{"compound": "monoclinic HfZr5N6", "space_group": "#12", "method": "r2SCAN", "unit cell volume (24 atoms) [Å³]": 287.5}
{"compound": "vacancy-ordered double perovskite Rb2SnBr6", "method": "PBEsol", "volume of the conventional unit cell [Å³]": 1199, "number of atoms in the cell": 36, "volume per atom [Å³]": 33.30}